{"compound": "RbGaC2O6", "space_group": "R-3", "method": "r2SCAN+D3(BJ)", "frequency of the lowest Γ-point optical mode (negative values denote imaginary frequencies) [cm-1]": 84.67, "mean electronic dielectric constant ε_∞": 2.628, "zero-frequency electronic refractive index (directional average)": 1.621, "refractive index difference n_e − n_o": -0.193}
{"compound": "C12H18N2O4", "space_group": "P-1, No. 2", "method": "r2SCAN+rVV10", "N 2p electron count per atom (filled states)": 3.5, "centre of gravity of the occupied N 2p states with respect to the top of the valence band [eV]": -5.83}
{"compound": "LuxSc1−xVO4 (x = 0.25)", "space_group": "I41/amd, No. 141", "system": "configurationally random alloy", "method": "r²SCAN", "average Lu–O nearest-neighbor distance [Å]": 2.31, "average Sc–O nearest-neighbor distance [Å]": 2.25}
{"compound": "CoNi2Be3", "space_group": "Cmmm", "method": "r²SCAN", "reflectivity (450 nm) [%]": 56, "reflectivity (550 nm) [%]": 57, "reflectivity (633 nm) [%]": 57, "reflectivity (650 nm) [%]": 57}
{"compound": "HfSnTe4", "space_group": "Cmc21, No. 36", "system": "(010) slab", "method": "r2SCAN+rVV10", "surface energy per unit area [J/m²]": 0.18}
{"compound": "aluminium chloride", "space_group": "R-3, No. 148", "system": "nanosheet, layer count 2", "method": "optB88-vdW", "remark": "doubtful", "directional harmonic mean hole mass ⟨1/m_h*⟩⁻¹ [mₑ]": 1.931}
{"compound": "La3SbN", "space_group": "P4/mbm, No. 127", "method": "r2SCAN+rVV10", "magnitude of C_Q(N) [MHz]": 0.045, "maximum nitrogen nuclear quadrupole resonance (NQR) frequency [MHz]": 0.034}
{"compound": "La3Zn2N3", "space_group": "I4/mmm, No. 139", "method": "r²SCAN", "magnetization M [Bohr magnetons per atom]": 0.00}
{"compound": "cubic ThN(100) on a rhombohedral Sb2Te3(0001) substrate", "method": "r2SCAN+rVV10", "remark": "this method failed a lab check: work of separation", "work per unit area to separate the interface into two free surfaces [J/m²]": 1.54}
{"compound": "Cu2AuF8", "space_group": "P-1, No. 2", "method": "HSE", "theoretical smallest valence-to-conduction band separation at the same k-point [eV]": 0.33}
{"compound": "Rb2AgIrCl6", "space_group": "Fm-3m, No. 225", "method": "r2SCAN+rVV10", "remark": "has imaginary modes", "softest phonon mode frequency (negative if unstable) [cm-1]": -32, "maximum phonon frequency [cm-1]": 345}
{"compound": "Pt2HfGe2", "space_group": "I4/mmm, No. 139", "method": "GGA-PBEsol", "heat of formation [eV atom⁻¹]": -0.43}
{"compound": "Ca3Al3SbSi2O14", "space_group": "P321, No. 150", "method": "r²SCAN", "rms atomic displacement of calcium per Cartesian direction at 0 K [Å]": 0.052, "rms atomic displacement of aluminum per Cartesian direction at 0 K [Å]": 0.044, "rms atomic displacement of antimony per Cartesian direction at 0 K [Å]": 0.030, "rms atomic displacement of silicon per Cartesian direction at 0 K [Å]": 0.042, "rms atomic displacement of oxygen per Cartesian direction at 0 K [Å]": 0.058}
{"compound": "Cs2NaLi3As2", "space_group": "Pm", "system": "K substituting for Na, 1 in 4", "method": "vdW-DF-cx", "remark": "doubtful: it includes the strain energy of another functional's geometry", "energy of substitution [eV]": 0.24}
{"compound": "P63/mmc AgAlO2(10-10) on P4/nmm BaHfN2(001)", "method": "r2SCAN+rVV10 with HSE06 band edges", "barrier height for holes going from AgAlO2 to BaHfN2 [eV]": -2.98, "barrier height for electrons going from BaHfN2 to AgAlO2 [eV]": -2.25}
{"compound": "CaRhGa3", "space_group": "I4mm, No. 107", "method": "GGA-PBEsol", "frequency of the lowest Γ-point optical mode (negative values denote imaginary frequencies) [cm-1]": 83.47, "phonon resistivity ρ_ph perpendicular to c at T = 300 K [uOhm cm]": 26.73, "300 K lattice-scattering resistivity along c [uOhm cm]": 33.54, "λ_ep": 0.801, "mean free path of electrons at 300 K [nm]": 4.098}
{"compound": "Yb2Cr2C3", "space_group": "C2/m, No. 12", "method": "r²SCAN", "N(E_F) including spin-orbit coupling [per eV per atom]": 0.94}
{"compound": "Li2TcO4", "space_group": "I-42d", "method": "r²SCAN", "ΔE_hull [meV atom⁻¹]": 53, "cohesive energy [eV atom⁻¹]": 4.84, "crystal density [g/cm^3]": 3.45}
{"compound": "Eu8(CN)(CN2)3I9", "space_group": "P3m1, No. 156", "method": "r2SCAN+rVV10", "electron band mass [mₑ]": 2.00}
{"compound": "nickel(II) orthosilicate olivine", "method": "r2SCAN+U", "C11 [GPa]": 233, "C12 [GPa]": 105, "C13 [GPa]": 109, "C22 [GPa]": 253, "C23 [GPa]": 112, "C33 [GPa]": 338}
{"compound": "C4H9CdCl3N2O", "space_group": "P21/c, No. 14", "method": "r2SCAN+rVV10", "V_zz at the Cd nucleus [×10²¹ V/m²]": 2.25, "asymmetry parameter η of the Cd EFG tensor": 0.75, "V_zz at the O nucleus [×10²¹ V/m²]": -12.9, "asymmetry parameter η of the O EFG tensor": 0.82, "magnitude of C_Q(O) [MHz]": 8.00, "maximum oxygen nuclear quadrupole resonance (NQR) frequency [MHz]": 2.18}
{"compound": "La2CuS4", "space_group": "P21/c, No. 14", "method": "r2SCAN shifted to the HSE06 gap", "static refractive index n(0)": 2.67, "high-frequency dielectric constant": 7.12, "refractive index n (λ = 589 nm)": 2.90, "long-wavelength birefringence": 0.045, "Δn(589 nm)": 0.061, "photon energy hν at the 1 per micron onset of direct absorption [eV]": 2.68}
{"compound": "C4H6N2O7SSr", "space_group": "P-1, No. 2", "method": "r2SCAN+rVV10", "magnitude of C_Q(S) [MHz]": 36.7, "maximum sulfur nuclear quadrupole resonance (NQR) frequency [MHz]": 18.7}
{"compound": "Zr2GaP", "space_group": "Cmcm, No. 63", "method": "r²SCAN", "NN Zr–P separation [Å]": 2.52, "nearest-neighbour Ga–Ga distance [Å]": 2.61}